Calculations on RhAgRb₂Cl₆ (P3̄m1, trigonal) with DFT-PBEsol yield a conventional cell volume of 273.5 Å³, a number of formula units Z of 1 and a volume per atom of 27.35 Å³.
With PET-OMat-S+D3(BJ) (machine-learned potential), we obtain for InScN₂ (R3m, rhombohedral) a conventional cell volume (hexagonal axes, 12 atoms) of 180.2 Å³ and a volume per atom of 15.02 Å³.
With DFT-r2SCAN, we obtain for Sr2InGe2 (P4/mbm) a conventional cell volume (10 atoms) of 273.5 Å³.
With r2SCAN+SOC, we obtain for TaNb3Mo4 (Pmmm) a conventional cell volume of 133.3 Å³ and a number of atoms in the cell of 8.
With PW91, we obtain for InBN₂ (R3m, rhombohedral) a conventional cell volume (hexagonal axes, 12 atoms) of 130.8 Å³ and a volume per atom of 10.90 Å³.
Calculations on Rh₂MoMg (Cmmm, orthorhombic) with DFT-r2SCAN yield a conventional cell volume (8 atoms) of 117.5 Å³.
Calculations on Zn₄B₆O₁₃ (I4̄3m, cubic) with DFT-r2SCAN yield a conventional cell volume (Z = 2) of 415.4 Å³.
Calculations on NiCoRu₂Si₈ (R3m, rhombohedral) with DFT-r2SCAN yield a conventional cell volume (hexagonal axes, 36 atoms) of 494.9 Å³.